With r2SCAN, we obtain for Pu3Co (space group Cmcm, orthorhombic) a magnetic moment per formula unit of 0.00 μB. Calculations on Li5(HF2)F4 (space group C2, monoclinic) with HSE06 yield a magnetic moment per formula unit of 0.00 μB.